Computed values

Compound	Space group	Functional	Result
InS	P63/mmc	DFT-r2SCAN	unit cell volume 90.02 Å³; number of formula units Z 2
Sr2PdAuIn4	Amm2	DFT-r2SCAN	volume of the conventional unit cell 403.8 Å³; number of atoms in the cell 16; volume per atom 25.24 Å³